When the 6H-SiC(0001)/MgY interface is calculated with r2SCAN with HSE06 band edges (remark: this method failed its lab check), the n-type barrier height is 0.78 eV and the p-type barrier height is 2.13 eV.
When the a-Ge0.8Ga0.2O1.9/GaN heterojunction is calculated with r2SCAN with hybrid band edges (remark: a learned potential made the glass; this method failed a lab check: barrier for electrons), the conduction band offset (CBO, Ge0.8Ga0.2O1.9 minus GaN) is 1.262 eV.
We ran r2SCAN with hybrid band edges on the a-Hf0.5Sc0.5O1.5N0.17/1L MoTe2 heterojunction (remark: a learned potential made the glass; this method failed its lab check) and found that its conduction band offset (CBO, Hf0.5Sc0.5O1.5N0.17 minus MoTe2) is 1.89 eV and its valence band offset (VBO, barrier for holes from MoTe2 into Hf0.5Sc0.5O1.5N0.17) is 1.794 eV.
When the 4H-SiC(000-1)/TiCo2Ga interface is calculated with r2SCAN with HSE06 band edges (remark: this method failed its lab check), the n-type barrier height is 1.79 eV and the p-type barrier height is 1.34 eV.
When Sb2S3(100) covered by TiB2(0001) is calculated with r2SCAN+rVV10 with HSE06 band edges (remark: this method failed a lab check: a barrier's change between two metals on one substrate), the n-type barrier height is 1.41 eV and the p-type barrier height is 0.37 eV.
When BaH2(100) covered by Mo2B(211) is calculated with r2SCAN+rVV10 with HSE06 band edges (remark: this method failed a lab check: a barrier's change between two metals on one substrate), the n-type barrier height is 1.30 eV and the p-type barrier height is 2.59 eV.
When ZnSb2O6(100) covered by IrO2(110), lattice match 3 is calculated with r2SCAN+rVV10 with HSE06 band edges (remark: this method failed a lab check: a barrier's change between two metals on one substrate), the n-type barrier height is 0.283 eV and the p-type barrier height is 2.53 eV.
When the c-BN(001)/Ni2Ga3 interface is calculated with r2SCAN with HSE06 band edges (remark: this method failed its lab check), the n-type barrier height is 3.12 eV and the p-type barrier height is 2.66 eV.